First-principles data

Sc$_{2}$LaAlO$_{6}$ (No. 146) by SevenNet-0 (machine-learned potential) → cell volume V (hexagonal axes) 353.1 Å³, number of atoms in the cell 30
Ru$_{5}$Ni$_{6}$Co (No. 71) by r2SCAN meta-GGA → cell volume V 288.4 Å³, number of formula units Z 2
PbTi2SiO6 (P4/mmm) by DFT (PBEsol) → cell volume V 115.9 Å³, number of formula units Z 1
CaNi$_{3}$Ge$_{2}$ (No. 191) by r2SCAN meta-GGA → cell volume V 89.16 Å³, number of atoms in the cell 6
CsCl-type nickel beryllide by DFT (PBEsol) → cell volume V 17.25 Å³, number of formula units Z 1
MnCo3B4 (Pm) by r2SCAN meta-GGA → cell volume V (8 atoms) 62.56 Å³, volume per atom 7.820 Å³
thorium monoselenide (ThSe) (No. 221) by DFT (PBEsol) → cell volume V (2 atoms) 46.87 Å³, volume per atom 23.43 Å³
BaCuFeO$_{3}$ (No. 15) by r2SCAN meta-GGA → cell volume V (Z = 4) 359.5 Å³
C$_{11}$H$_{8}$FeN$_{4}$O$_{7}$ (No. 2) by r2SCAN+rVV10 → cell volume V 696.3 Å³, number of formula units Z 2
CoTi (No. 221) by r2SCAN meta-GGA → cell volume V 26.65 Å³, number of formula units Z 1
RaNpO$_{3}$ (No. 74) by r2SCAN+U → cell volume V 354.2 Å³, number of atoms in the cell 20, volume per atom 17.71 Å³
Mn$_{5}$Co$_{6}$Ga (No. 65) by r2SCAN meta-GGA → cell volume V (Z = 2) 274.3 Å³
ZrGa (No. 63) by HISS → cell volume V 152.5 Å³, number of atoms in the cell 8, volume per atom 19.06 Å³
3R-molybdenum disulfide by r2SCAN+D4 → cell volume V (hexagonal axes) 163.1 Å³, number of formula units Z 3
lead scandium niobate (Pb$_{2}$ScNbO$_{6}$) (No. 38) by DFT (PBE) → cell volume V 288.1 Å³, number of formula units Z 2
Ca$_{2}$ZnSn (No. 225) by mBEEF → cell volume V 437.9 Å³, number of formula units Z 4